DFT results

r2SCAN gives LaCu2Ga5 (space group Immm) a Fermi-level density of states of 0.26 per eV per atom.
r2SCAN gives LaRuIn (space group Pnma) a Fermi-level density of states of 0.49 per eV per atom.
r2SCAN predicts that Ni15Al4Sb (space group P4/mmm) has a Fermi-level density of states of 0.53 per eV per atom.
r2SCAN gives Ta2Ni9Ir (space group P-1) a Fermi-level density of states of 0.81 per eV per atom.